Simulation summary

With r2SCAN shifted to the HSE06 gap, we obtain for BaPb3O4 (P-62c, No. 190) a refractive index in the long-wavelength limit of 2.27, an electronic part of the relative permittivity (εel) of 5.15, a refractive index at 589 nm of 2.40, a Δn(λ → ∞) of 0.021, a birefringence at 589 nm of 0.019 and an Abbe no. of 12.